Compound, Symmetry, Method, Remark, Result
Sb4Te2S, "R-3m, rhombohedral", r²SCAN+D3(BJ), -, unit cell volume (hexagonal axes) 637.1 Å³; number of formula units Z 3
Ga2PdCaGe, "I4mm, tetragonal", HISS, -, unit cell volume 189.7 Å³; number of atoms in the cell 10
GaLuB2O6, "R-3, rhombohedral", r2SCAN, -, unit cell volume (hexagonal axes) 297.4 Å³; number of atoms in the cell 30; volume per atom 9.914 Å³
FeWV2Ta2, "P4mm, tetragonal", r²SCAN+rVV10, doubtful, unit cell volume (6 atoms) 89.09 Å³; volume per atom 14.85 Å³
Al4Cu2Co, "C2/m, monoclinic", HSE06, -, unit cell volume 188.9 Å³; number of formula units Z 2
VCrLa2O6, "P2_1/c, monoclinic", HSE06, -, unit cell volume (20 atoms) 237.6 Å³
SrBa2TeO6, "C2/m, monoclinic", HSEsol, -, unit cell volume 307.6 Å³; number of formula units Z 2
NbTaY2O8, "P2, monoclinic", PBEsol, -, unit cell volume 144.7 Å³; number of formula units Z 1
Hf2ScN3, "P-3m1, trigonal", r²SCAN+rVV10, -, unit cell volume 68.58 Å³; number of atoms in the cell 6
SnTi2O6, "C222, orthorhombic", PBEsol, -, unit cell volume (18 atoms) 376.2 Å³; volume per atom 20.90 Å³
InFe6O8, "Fm-3m, cubic", PBE+U, -, unit cell volume 876.6 Å³; number of atoms in the cell 60
CaSr2SbCl3, "P4/mmm, tetragonal", PET-OMAD-S (machine-learned potential), -, unit cell volume (7 atoms) 228.5 Å³; volume per atom 32.64 Å³
Pd3In2Ge, P6/mmm, PBEsol, -, unit cell volume 115.3 Å³; number of atoms in the cell 6
SnAlAsO4, "Pbam, orthorhombic", r²SCAN+rVV10, -, unit cell volume (28 atoms) 364.6 Å³; volume per atom 13.02 Å³
Cu2Cd2O5, I41/amd, r2SCAN, -, unit cell volume 453.6 Å³; number of atoms in the cell 36
Cu2MoTaTi2, "P4mm, tetragonal", PET-OMat-S (machine-learned potential), -, unit cell volume 91.06 Å³; number of atoms in the cell 6
CdGeO3 ilmenite, "R-3, rhombohedral", LDA, -, "unit cell volume (hexagonal axes, Z = 6) 329.1 Å³"
LaPd2Ge2, I4/mmm, PBE, -, unit cell volume (Z = 2) 201.0 Å³; volume per atom 20.10 Å³
CuAg2PS4, "I-4, tetragonal", r²SCANh, -, unit cell volume (16 atoms) 319.5 Å³
Ta2O5, "Cmmm, orthorhombic", PBE, -, unit cell volume 193.5 Å³; number of formula units Z 2; volume per atom 13.82 Å³
Ga2Ag10Sr, "Fmmm, orthorhombic", r2SCAN, -, unit cell volume (52 atoms) 979.2 Å³
CuNi4, "C2/m, monoclinic", EAM (force field), -, unit cell volume 110.7 Å³; number of formula units Z 2
RaNaSeF, "R-3m, rhombohedral", HSE06, -, "unit cell volume (hexagonal axes, Z = 6) 666.2 Å³; volume per atom 27.76 Å³"
HP-Bi2O3, P31c, HSE06, -, unit cell volume 326.6 Å³; number of formula units Z 4
CuBa2Cl6, "I4/mmm, tetragonal", OFR2, -, unit cell volume 435.3 Å³; number of atoms in the cell 18
A15 V3Ge, -, rSCAN, -, unit cell volume 106.4 Å³; number of formula units Z 2
GaKFr2Cl6, "Fm-3m, cubic", HSE06, -, unit cell volume (Z = 4) 1278 Å³
MnCr3Ti2, "R-3m, rhombohedral", r2SCAN, -, unit cell volume (hexagonal axes) 236.3 Å³; number of formula units Z 3
NbNiAgO4, "P4_322, tetragonal", PBE+U, -, unit cell volume 361.2 Å³; number of atoms in the cell 28
MoCr, "Pm-3m, cubic", PBEsol, -, unit cell volume (Z = 1) 26.58 Å³
Zn5STe4, "Imm2, orthorhombic", Stillinger-Weber (force field), -, unit cell volume (20 atoms) 531.0 Å³
BaSeO3, "P2_1/m, monoclinic", PBEsol, -, unit cell volume (Z = 2) 170.3 Å³